Simulation summary

Crystal; Space group; Case; Theory; B_0 [GPa]; observed
orthorhombic Sc2AlN3 (scandium aluminum nitride); Immm; -; DFT-PBEsol; 222; -
tetragonal Hf2TiN3 (hafnium titanium nitride); I4/mmm; -; PET-OMAD-S (machine-learned potential); 263; -
orthorhombic intermetallic FeAuNi2; Pmma; -; PET-OMat-S (machine-learned potential); 159; -
InN (indium nitride); -; +3.6% biaxial strain in the (0001) plane; DFT-PBEsol; 109; unstrained InN (wurtzite, P63mc): bulk modulus 139 GPa (from measured elastic constants)